Calculated properties

## monoclinic CsK2Cr3Te6 (space group #12)
B3LYP results
remark: another spin order may be lower
total spin moment per formula unit: 9.0 μB

## MgCoNi2N (space group P4/mmm)
PBEsol+SOC results
remark: another spin order may be lower
net magnetic moment: 1.40 μB per formula unit

## tetragonal CoNi3 (space group #139)
r2SCAN+rVV10 results
magnetic moment per formula unit: 3.96 μB

## trigonal V2S3Se (space group #156)
vdW-DF-C09 results
remark: another spin order may be lower
net magnetic moment: 1.45 μB/formula unit